First-principles data

Formula & Symmetry & Functional & Remark & Result \\
\hline
CsBr2F & P4/mmm & r²SCAN+rVV10 & has imaginary modes; without LO-TO splitting & highest Γ-point phonon frequency 278 cm-1 \\
chalcopyrite CuGaTe2 & I-42d & PET-OMAD-S (machine-learned potential) & - & atomic volume 26.9 Å^3/atom \\